First-principles data

[PBEsol] Er2Rh3Zn (P-3m1, trigonal): unit cell volume = 200.6 Å³, number of formula units Z = 2